Computed values

1. CoTi2WN5 in C2/m: r2SCAN meta-GGA cell volume V (Z = 4) 374.8 Å³, volume per atom 10.41 Å³
2. InGe$_3$Si$_6$ in I$\bar{4}$m2, tetragonal: DFT (PBEsol) cell volume V 438.6 Å³, number of formula units Z 2
3. Sb$_4$Se$_4$TeS in P2/m, monoclinic: rVV10 cell volume V (10 atoms) 286.2 Å³
4. Rb$_2$MgH$_4$ in I4/mmm, tetragonal: SevenNet-0 (machine-learned potential) cell volume V (Z = 2) 253.9 Å³
5. Cs2CaH2F2 in I4/mmm: HSE06 hybrid DFT cell volume V (Z = 2) 321.9 Å³, volume per atom 22.99 Å³
6. Cs3As in P63/m: r2SCAN+rVV10 cell volume V 406.5 Å³, number of atoms in the cell 8, volume per atom 50.81 Å³
7. GeNb$_2$Te$_4$ in P2$_1$/c, monoclinic: r2SCAN+rVV10 cell volume V (14 atoms) 372.0 Å³, volume per atom 26.57 Å³
8. Ba$_4$Co$_2$In$_2$O$_9$ in Fmmm, orthorhombic: PBE+U cell volume V 1163 Å³, number of formula units Z 4
9. PbHgSSe in Pmm2, orthorhombic: r2SCAN meta-GGA cell volume V (4 atoms) 130.3 Å³
10. SnGe$_2$SSe$_2$ in Imm2, orthorhombic: DFT (PBEsol) cell volume V (12 atoms) 270.0 Å³, volume per atom 22.50 Å³
11. CuBr (cuprous bromide) in Cmcm, orthorhombic: r2SCAN+rVV10 cell volume V 186.3 Å³, number of formula units Z 4
12. RuCo$_4$Al$_5$ in P4/mmm, tetragonal: BEEF-vdW cell volume V 120.8 Å³, number of formula units Z 1